Formula; Symmetry; Functional; Directionally averaged hole effective mass (harmonic mean) [mₑ]; Modulus of rigidity (Hill average) [GPa]; Hill Young's modulus EH [GPa]; Polycrystalline Poisson's ratio ν (Hill average); vL (polycrystal) [km/s]; Polycrystalline transverse sound velocity [km/s]
MgAs2; Pna2_1, orthorhombic; DFT (r2SCAN); 0.873; 19.78; 52.22; 0.320; 4.560; 2.347